Simulation summary

Calculations on Pd(111) in contact with ZnTiO₃(0001) with r2SCAN+rVV10 with HSE06 band edges yield a Schottky barrier to the conduction band of 2.54 eV.
Calculations on Ca₂LuNi₇P₃ (space group I4̄m2) with MACE-MPA-0 (machine-learned potential) yield a formation energy from the elements of -0.7 eV/atom.
With HSE06 + spin-orbit coupling, we obtain for holes in Bi4Te3S3 (space group R3m) a thermoelectric power at 900 K and a carrier density of 1e+20 cm⁻³ of 117 μV/K and a thermoelectric power at 900 K and a carrier density of 1e+21 cm⁻³ of 116 μV/K.
Calculations on Zn5S2Se2Te (space group R3m) with MACE-MPA-0 (machine-learned potential) yield a min. optical phonon freq. at Γ (imag. as negative) of 32.16 cm⁻¹.
Calculations on TiWCr₄ (space group F4̄3m) with r²SCAN yield a calculated energy gap including spin-orbit interaction of 0.00 eV.
Calculations on Mn₂Pd₃Au₄ (space group C2/m) with r²SCAN (remark: metallic, and in good metals electrons carry most of the heat) yield a Pugh's ratio B/G of 3.27, a longitudinal wave speed c_L of 3.91 km/s, a shear wave velocity of 1.82 km/s, a Debye velocity of 2.05 km/s, a Debye temperature T_D of 242 K and a κ_ph,min of 0.66 W m-1 K-1.
Calculations on Fm-3m PbTe(100) on R-3m NaRhO2(10-14) with r2SCAN+rVV10 yield a work of separation per unit area of 0.840 J/m2, a shortest interatomic distance across the interface of 2.69 Å and a dipole-induced potential shift at the interface of 0.0897 eV.
With HSE06 + spin-orbit coupling, we obtain for hole carriers in Mg₃TeSe₂ (space group Cc) a max. power factor/τ (T = 300 K) of 9.2 ×10¹⁰ W/(m K² s), a max. power factor/τ (T = 600 K) of 18 ×10¹⁰ W/(m K² s) and a max. power factor/τ (T = 900 K) of 21 ×10¹⁰ W/(m K² s).
With r²SCAN, we obtain for MgSc2S3 (space group P-3m1) a net magnetization of 0.0 Bohr magnetons per atom.
With vdW-DF2, we obtain for BaLaFeHfO6 (space group I-4) (remark: not the ground state) a net magnetization of 0.5 Bohr magnetons per atom.
Calculations on Y3Pd7Ge4 (space group C2/m) with r²SCAN yield a C11 of 181 GPa, a C12 of 97.1 GPa, a C13 of 96.6 GPa, a C22 of 178 GPa, a C23 of 108 GPa and a C33 of 201 GPa.
With r2SCAN+rVV10, we obtain for R-3m Bi(01-12) on Fm-3m NaI(110) (remark: this method failed a lab check: work of separation) a work of separation per unit area of 0.277 J/m2.
With r²SCAN, we obtain for Sc6Rh5Al7 (space group P63/mcm) a λ_dip (reflectance) of 430 nm and a reflectance at the dip of 44 %.
With r2SCAN+rVV10, we obtain for Ca₂Sn₂Bi₃ (space group C2/m) a real part of the dielectric constant at a wavelength of 633 nm of 12 and an imaginary part of the dielectric function at 633 nm of 23.
Calculations on hole carriers in Ga₂SnSe₄ (space group Cccm) with r2SCAN + spin-orbit coupling yield a thermoelectric power at 300 K and a carrier density of 1e+18 cm⁻³ of 454 μV/K, a thermoelectric power at 300 K and a carrier density of 1e+19 cm⁻³ of 260 μV/K, a thermoelectric power at 300 K and a carrier density of 1e+20 cm⁻³ of 109 μV/K and a thermoelectric power at 300 K and a carrier density of 1e+21 cm⁻³ of 33 μV/K.
Calculations on K2PbHgI6 (space group P1) with r2SCAN+rVV10 yield a volume per atom of 44 Å^3/atom.